Computed values

At the PET-MAD-S 1.6+D3(BJ) (machine-learned potential) level, In<sub>7</sub>NP<sub>6</sub> (I-4m2, #119) shows a single-crystal elastic constant C44 of 45.01 GPa, a Poisson's ratio from the Hill-averaged bulk and shear moduli of 0.305, an empirical Vickers hardness estimate of 5.051 GPa, a longitudinal wave speed c<sub>L</sub> in a polycrystal of 4.866 km/s, a transverse elastic wave velocity in the polycrystal of 2.578 km/s and a Debye temperature Θ<sub>D</sub> from the average sound velocity of 298.9 K.
According to DFT (PBEsol), W<sub>2</sub>MoSi<sub>2</sub> (P4/mbm, #127) has a single-crystal elastic constant C44 of 171.5 GPa, a Poisson's ratio from the Hill-averaged bulk and shear moduli of 0.333, a longitudinal wave speed c<sub>L</sub> in a polycrystal of 5.637 km/s, a transverse elastic wave velocity in the polycrystal of 2.824 km/s and a Debye temperature Θ<sub>D</sub> from the average sound velocity of 389.7 K.
At the Stillinger-Weber (force field) level, HgZn4SSe4 (I-4m2) shows a single-crystal elastic constant C44 of 31.23 GPa, a Poisson's ratio from the Hill-averaged bulk and shear moduli of 0.323, a longitudinal wave speed c<sub>L</sub> in a polycrystal of 4.175 km/s, a transverse elastic wave velocity in the polycrystal of 2.136 km/s and a Debye temperature Θ<sub>D</sub> from the average sound velocity of 249.7 K.
According to PET-OMat-S (machine-learned potential), AgAuSn<sub>4</sub> (P4/mmm, #123) has a single-crystal elastic constant C44 of 3.22 GPa, a Poisson's ratio from the Hill-averaged bulk and shear moduli of 0.458, a longitudinal wave speed c<sub>L</sub> in a polycrystal of 2.634 km/s, a transverse elastic wave velocity in the polycrystal of 0.733 km/s and a Debye temperature Θ<sub>D</sub> from the average sound velocity of 83.86 K.
At the MACE-MPA-0 (machine-learned potential) level, scheelite-type yttrium arsenate shows a single-crystal elastic constant C44 of 56.39 GPa, a Poisson's ratio from the Hill-averaged bulk and shear moduli of 0.310, a longitudinal wave speed c<sub>L</sub> in a polycrystal of 6.621 km/s, a transverse elastic wave velocity in the polycrystal of 3.473 km/s and a Debye temperature Θ<sub>D</sub> from the average sound velocity of 502.3 K.
According to MACE-MPA-0+D3(BJ) (machine-learned potential), RbBa2SbO (P4/mmm) has a single-crystal elastic constant C44 of 16.76 GPa, a Poisson's ratio from the Hill-averaged bulk and shear moduli of 0.260, a longitudinal wave speed c<sub>L</sub> in a polycrystal of 3.657 km/s, a transverse elastic wave velocity in the polycrystal of 2.083 km/s and a Debye temperature Θ<sub>D</sub> from the average sound velocity of 218.8 K.